DFT results

[hybrid DFT (HSE06)] (110)-oriented Cu2Al2TeSe3 surface [C2], Se-terminated, with Al beneath, from the bulk band edges: surface ionization energy = 5.78 eV
[r²SCAN+rVV10] amorphous (B2O3)0.65(Al2O3)0.35 (remark: a learned potential made the glass): Cahill-Pohl minimum thermal conductivity at 300 K = 1.1 W/(m K), Cahill-Pohl minimum thermal conductivity at high temperature = 1.3 W/(m K), longitudinal speed of sound = 5.56 km/s, transverse speed of sound = 3.18 km/s
[DFT (r2SCAN)] SrCu2ZnGa [Imm2]: reflectance (450 nm) = 65 %, reflectance (550 nm) = 76 %, reflectance (633 nm) = 74 %, reflectance (650 nm) = 73 %
[DFT (r2SCAN)] ZnGa6SnN8 [P-42m] (remark: without LO-TO splitting): highest zone-center phonon frequency = 726 cm⁻¹
[hybrid DFT (HSE06)] Cu2MgSiSe2S2 [Fmm2], (112) surface, ending in MgSiSeS over Cu2SeS, from the bulk band edges: surface ionization energy = 5.98 eV
[r²SCAN shifted to the HSE06 gap] Na2InF5 [Cmcm]: onset of direct absorption at 1 per μm = 7.39 eV, theoretical onset above band gap = 0.45 eV, onset of direct absorption at 10 per μm = 7.87 eV, direct absorption at 589 nm = 0.00 per μm, efficiency of an ideal solar cell 0.5 μm thick by direct absorption = 0.0 %
[DFT (r2SCAN)] YTa2N4 [Cmcm]: wavelength (dip in reflectance) = 630 nm, reflectance (dip in reflectance) = 27 %
[r²SCAN+rVV10] TlSrVS4 [P21/m]: nearest neighbours (V–S) = 2.14 Å, nearest neighbours (Sr–S) = 2.98 Å, nearest neighbours (Tl–S) = 3.26 Å
[r²SCAN with HSE06 band edges] Ca2Zr3O8 [C2/m], Zr on Ca's site (remark: further charges may be stable): emission width at 300 K (hole capture at charge +1) = 0.61 eV
[DFT (r2SCAN)] MgHfO3 [R3c]: largest Pockels coefficient = 6.99 pm/V, largest n3r = 51.1 pm/V, largest n3r over the permittivity along the field = 3.06 pm/V
[DFT (r2SCAN)] Sc2HfRh3Ge3 [Amm2]: permittivity at 633 nm (ε1) = 5.9, permittivity at 633 nm (ε2) = 15
[DFT (r2SCAN)] Hf3Rh2Al3 [P-62m]: unscreened plasma energy of free electrons = 3.91 eV, least unscreened plasma energy over polarisations = 2.95 eV, lowest plasmon = 16.71 eV, plasmonic quality −ε1/ε2 at 633 nm = 0.08, sunlight absorbed by an opaque piece = 39 %, daylight through a 10 nm film = 19 %
[DFT (r2SCAN)] Sr3Mg3Sn8 [Immm]: interband ε2 (0.5 eV) = 83, interband ε2 (0.75 eV) = 44, interband ε2 (1 eV) = 34, interband ε2 (1.25 eV) = 26, interband ε2 (1.5 eV) = 19, interband ε2 (2 eV) = 16
[DFT (PBEsol)] SrCuP [P-6m2] (remark: without LO-TO splitting): highest zone-center phonon frequency = 277 cm⁻¹
[DFT (r2SCAN)] Ag2CuPS4 [I-4]: largest longitudinal e = 0.55 C/m², size of hydrostatic d = 0.0 pC/N
[DFT (r2SCAN)] chalcopyrite AgInS2 [I-42d]: hole mass (in the ab plane) = 1.1 m_e, hole mass (along c) = 0.53 m_e